Simulation summary

crystal & space group & method & result \\
\hline
Ge3P4 & No. 159 & PET-MAD-S 1.6 (machine-learned potential) & unit-cell volume (Z = 4) 615.8 Å³; volume per atom 21.99 Å³ \\
FrTbCdSe3 & Cmcm & r2SCAN+rVV10 & conventional cell volume (Z = 4) 764.9 Å³ \\
magnesium rhenium nitride Mg4ReN5 & No. 79 & DFT-r2SCAN & volume of the unit cell 204.6 Å³; number of atoms in the cell 20; volume per atom 10.23 Å³ \\
cadmium zinc sulfide Cd3ZnS4 & No. 215 & DFT-r2SCAN & volume of the unit cell 190.0 Å³; number of formula units Z 1 \\
strontium rhodium hydride SrRhH6 & No. 166 & SevenNet-0 (machine-learned potential) & unit cell volume (hexagonal axes, Z = 3) 257.8 Å³ \\
aluminum silicide Al4Si & No. 87 & DFT-r2SCAN & volume of the unit cell (Z = 2) 153.6 Å³ \\
ZnPb4SSe4 & No. 87 & PET-MAD-S 1.6 (machine-learned potential) & cell volume V (Z = 2) 540.5 Å³ \\
antiperovskite Sc3AlC & - & DFT (LDA) & cell volume (Z = 1) 87.04 Å³; volume per atom 17.41 Å³ \\